First-principles data

[GGA-PBEsol] Ba2AuO2I (R-3m), (11-20) surface, 8.7 Å film: calculated smallest direct gap = 2.141 eV
[r²SCAN+U+rVV10] VF3·3H2O (R3m): electrons per atom (filled shells, V 3d) = 3.0, band centre from the valence band top (filled shells, V 3d) = -2.05 eV, electrons per atom (filled shells, O 2p) = 5.0, band centre from the valence band top (filled shells, O 2p) = -5.29 eV, electrons per atom (filled shells, H 1s) = 0.3, band centre from the valence band top (filled shells, H 1s) = -8.41 eV
[r²SCAN] FrOsF6 (R-3m): sizes of spin moments (with spin-orbit coupling, Os) = 1.37 μB
[r²SCAN] cubic Rb3TeF (Pm-3m), biaxial ε∥ = +2%, (001) plane: lowest optical phonon at the zone centre (negative if imaginary) = 44.69 cm⁻¹